Simulation summary

Within r²SCAN+U, K2Pu2Cl7 (#65) is found to have an electrons per atom (filled shells, K 3p) of 5.9, a band centre from the Fermi level (filled shells, K 3p) of -15.39 eV, an electrons per atom (filled shells, Pu 6d) of 1.2, an electrons per atom (filled shells, Pu 5f) of 5.6, a band centre from the Fermi level (filled shells, Pu 5f) of -1.40 eV and an electrons per atom (filled shells, Cl 3p) of 5.5. Within r²SCAN+rVV10, La6IrTe5 (#12) is found to have an electrons per atom (filled shells, La 5d) of 2.1, a band centre from the Fermi level (filled shells, La 5d) of -2.78 eV, an electrons per atom (filled shells, La 4f) of 0.2, a band centre from the Fermi level (filled shells, La 4f) of -2.34 eV, an electrons per atom (filled shells, Ir 5d) of 7.9 and a band centre from the Fermi level (filled shells, Ir 5d) of -2.75 eV. Within DFT (r2SCAN), NbNi5Zn2 (#139) is found to have an electrons per atom (filled shells, Nb 4d) of 4.4, a band centre from the Fermi level (filled shells, Nb 4d) of -3.34 eV, an electrons per atom (filled shells, Ni 3d) of 8.9, a band centre from the Fermi level (filled shells, Ni 3d) of -2.00 eV, an electrons per atom (filled shells, Zn 3d) of 10 and a band centre from the Fermi level (filled shells, Zn 3d) of -7.43 eV. Within DFT (r2SCAN), Ni4CoFeS8 (#216) is found to have an electrons per atom (filled shells, Ni 3d) of 8.5, a band centre from the Fermi level (filled shells, Ni 3d) of -2.58 eV, an electrons per atom (filled shells, Co 3d) of 7.5, a band centre from the Fermi level (filled shells, Co 3d) of -2.57 eV, an electrons per atom (filled shells, Fe 3d) of 6.4 and a band centre from the Fermi level (filled shells, Fe 3d) of -3.27 eV. ScZnGa (#187) was studied in DFT (r2SCAN), where its electrons per atom (filled shells, Ga 4p) equals 3.0 and its band centre from the Fermi level (filled shells, Ga 4p) equals -2.80 eV. ZrTaSn (#139) was studied in DFT (r2SCAN), where its electrons per atom (filled shells, Zr 4d) equals 3.1, its band centre from the Fermi level (filled shells, Zr 4d) equals -1.72 eV, its electrons per atom (filled shells, Ta 5d) equals 4.1, its band centre from the Fermi level (filled shells, Ta 5d) equals -1.85 eV, its electrons per atom (filled shells, Sn 5s) equals 1.3 and its band centre from the Fermi level (filled shells, Sn 5s) equals -8.14 eV. Na2In2IrO6 (#12) was studied in DFT (r2SCAN), where its electrons per atom (filled shells, O 2p) equals 5.0 and its band centre from the valence band top (filled shells, O 2p) equals -3.78 eV. BiRh2Te3 (#164) was studied in r²SCAN+rVV10, where its electrons per atom (filled shells, Bi 6s) equals 1.9, its band centre from the Fermi level (filled shells, Bi 6s) equals -11.07 eV, its electrons per atom (filled shells, Bi 6p) equals 2.8, its band centre from the Fermi level (filled shells, Bi 6p) equals -3.18 eV, its electrons per atom (filled shells, Rh 4d) equals 8.4 and its band centre from the Fermi level (filled shells, Rh 4d) equals -2.58 eV. Within r²SCAN+rVV10, Bi3AsS6 (#11) is found to have an electrons per atom (filled shells, Bi 6s) of 2.0, a band centre from the valence band top (filled shells, Bi 6s) of -10.04 eV, an electrons per atom (filled shells, Bi 6p) of 2.2, an electrons per atom (filled shells, As 4s) of 1.9, a band centre from the valence band top (filled shells, As 4s) of -10.36 eV and an electrons per atom (filled shells, As 4p) of 2.6. Pd9Ga2Sn (#123) was studied in DFT (r2SCAN), where its electrons per atom (filled shells, Sn 5s) equals 1.4, its band centre from the Fermi level (filled shells, Sn 5s) equals -7.60 eV, its electrons per atom (filled shells, Sn 5p) equals 2.4 and its band centre from the Fermi level (filled shells, Sn 5p) equals -4.23 eV. YZnGa (#194) was studied in DFT (r2SCAN), where its electrons per atom (filled shells, Ga 4p) equals 3.0 and its band centre from the Fermi level (filled shells, Ga 4p) equals -2.18 eV. Within DFT (r2SCAN), CmCl3 (#176) is found to have an electrons per atom (filled shells, Cm 6d) of 1.6, an electrons per atom (filled shells, Cm 5f) of 7.1, a band centre from the valence band top (filled shells, Cm 5f) of -1.46 eV, an electrons per atom (filled shells, Cl 3p) of 5.4 and a band centre from the valence band top (filled shells, Cl 3p) of -1.59 eV. Mg5Pt6Cu (Immm) was studied in DFT (r2SCAN), where its electrons per atom (filled shells, Pt 5d) equals 9.4, its band centre from the Fermi level (filled shells, Pt 5d) equals -3.17 eV, its electrons per atom (filled shells, Cu 3d) equals 9.8 and its band centre from the Fermi level (filled shells, Cu 3d) equals -2.35 eV. Ca5Ag4Ga (#123) was studied in DFT (r2SCAN), where its electrons per atom (filled shells, Ag 4d) equals 9.9, its band centre from the Fermi level (filled shells, Ag 4d) equals -5.00 eV, its electrons per atom (filled shells, Ga 4s) equals 1.7, its band centre from the Fermi level (filled shells, Ga 4s) equals -5.79 eV, its electrons per atom (filled shells, Ga 4p) equals 3.0 and its band centre from the Fermi level (filled shells, Ga 4p) equals -1.33 eV. Sc2WRuC3 (Cm) was studied in DFT (r2SCAN), where its electrons per atom (filled shells, C 2p) equals 3.3 and its band centre from the Fermi level (filled shells, C 2p) equals -4.06 eV. WMo (Cmme) was studied in DFT (r2SCAN), where its electrons per atom (filled shells, W 5d) equals 4.9, its band centre from the Fermi level (filled shells, W 5d) equals -3.23 eV, its electrons per atom (filled shells, Mo 4d) equals 5.1 and its band centre from the Fermi level (filled shells, Mo 4d) equals -3.02 eV. RbThS2F (#11) was studied in r²SCAN+rVV10, where its electrons per atom (filled shells, S 3p) equals 4.7, its band centre from the valence band top (filled shells, S 3p) equals -0.85 eV, its electrons per atom (filled shells, F 2p) equals 5.5 and its band centre from the valence band top (filled shells, F 2p) equals -4.10 eV. Ba4LaIn5 (P4/mmm) was studied in DFT (r2SCAN), where its electrons per atom (filled shells, In 5s) equals 1.6, its band centre from the Fermi level (filled shells, In 5s) equals -5.06 eV, its electrons per atom (filled shells, In 5p) equals 2.5 and its band centre from the Fermi level (filled shells, In 5p) equals -1.12 eV. Within DFT (r2SCAN), YPt4In (#216) is found to have an electrons per atom (filled shells, In 5p) of 1.9 and a band centre from the Fermi level (filled shells, In 5p) of -4.25 eV. Within DFT (r2SCAN), RbNiUS4 (#11) is found to have an electrons per atom (filled shells, Rb 4p) of 6.0, a band centre from the Fermi level (filled shells, Rb 4p) of -10.91 eV, an electrons per atom (filled shells, Ni 3d) of 8.5, a band centre from the Fermi level (filled shells, Ni 3d) of -2.69 eV, an electrons per atom (filled shells, U 6d) of 2.5 and an electrons per atom (filled shells, U 5f) of 2.8. Y2SnSe4 (Fd-3m) was studied in r²SCAN+rVV10, where its electrons per atom (filled shells, Y 4d) equals 1.7, its electrons per atom (filled shells, Sn 5s) equals 1.9, its band centre from the valence band top (filled shells, Sn 5s) equals -5.81 eV, its electrons per atom (filled shells, Sn 5p) equals 1.6, its electrons per atom (filled shells, Se 4p) equals 4.7 and its band centre from the valence band top (filled shells, Se 4p) equals -2.78 eV. Within r²SCAN+rVV10, MoTeS (#160) is found to have an electrons per atom (filled shells, S 3p) of 4.4 and a band centre from the valence band top (filled shells, S 3p) of -3.95 eV. Within r²SCAN+rVV10, Ba8Bi5F (#82) is found to have an electrons per atom (filled shells, F 2p) of 5.8 and a band centre from the valence band top (filled shells, F 2p) of -4.81 eV. Within DFT (r2SCAN), CaAu8Al4 (#139) is found to have an electrons per atom (filled shells, Au 5d) of 9.7, a band centre from the Fermi level (filled shells, Au 5d) of -5.12 eV, an electrons per atom (filled shells, Al 3p) of 2.6 and a band centre from the Fermi level (filled shells, Al 3p) of -4.38 eV.